First-principles data

We ran r2SCAN on Ti<sub>4</sub>C<sub>2</sub>AsTe (P-6m2, hexagonal) and found that its absorption of a small sphere in water (400 to 700 nm) is 14 μm²/μm³ and its absorption of a small sphere in water (700 to 1350 nm) is 6.6 μm²/μm³.
We ran r2SCAN on RuCa<sub>4</sub>O<sub>6</sub> (R-3c, rhombohedral) and found that its electrons per atom (filled shells, Ru 4d) is 5.9, its band centre from the valence band top (filled shells, Ru 4d) is -4.08 eV, its electrons per atom (filled shells, O 2p) is 5.2 and its band centre from the valence band top (filled shells, O 2p) is -3.66 eV.
We ran PBEsol on WH (P63/mmc) (-3% biaxial strain in the (0001) plane) (remark: without LO-TO splitting) and found that its highest zone-center phonon frequency is 1111 cm⁻¹.
We ran LDA on Ta<sub>6</sub>HfP<sub>4</sub> (P-6m2, hexagonal) (remark: doubtful: it includes the strain energy of another functional's geometry) and found that its formation energy is -0.79 eV per atom.
When spinel ZnY<sub>2</sub>Se<sub>4</sub> is calculated with HSE06 + SOC, the undoped carriers of each sign (600 K) is 3.7e+15 per cm³ and the undoped carriers of each sign (900 K) is 1.4e+17 per cm³.
We ran r2SCAN on hexagonal Co<sub>2</sub>Ge (P6<sub>3</sub>/mmc, hexagonal) and found that its share of sunlight that a flat surface absorbs is 44 %, its transmittance of daylight through a film 200 nm thick is 0.00 %, its plasmonic quality −ε1/ε2 at 555 nm is 0.00 and its reflectance at 555 nm is 50 %.
When AlNiCuB<sub>2</sub> (Cmmm, orthorhombic) ((2,2) superlattice) is calculated with r2SCAN, the volume is 9.9 Å³ per atom.
We ran r²SCAN + SOC on CoFe (Amm2, orthorhombic) and found that its magnetic anisotropy constant is 0.056 MJ/m³, its magnetic anisotropy energy is 0.0040 meV per magnetic atom, its magnetic anisotropy field is 0.059 T, its magnetic hardness parameter is 0.11, its bound on the energy product is 110 kJ/m³ and its spin magnetisation is 2.40 T. In the lab, Fe0.5Co0.5 (alloy) shows a magnetic anisotropy constant of -0.0068 MJ/m³ (293 K, K1). In the lab, CoFe (phase not stated) shows a saturation magnetisation of 2.45 T (Permendur, nominal 50% Co).